r2SCAN gives C₃₂H₃₇BrO₅ (space group P1, No. 1) a r2SCAN gap without the coupling of 2.93 eV.
AM05 gives Au₂AlGaS₄ (space group I4̄, No. 82) a formation energy of -0.42 eV/atom.
rVV10 predicts that tungsten difluoride dioxide (WO₂F₂) (space group Cmcm, No. 63) has a volume of 13.0 Å³/atom.
PBEsol predicts that HfTaMg₂ (space group P4/mmm, No. 123) has a lowest optical phonon at the zone centre (negative if imaginary) of 109.0 cm⁻¹.